Simulation summary

Q: What does r²SCAN+rVV10 give for orthorhombic RbMnTaS4 (#40)?
A: The conventional cell volume is 796.9 Å³ and the number of atoms in the cell is 28.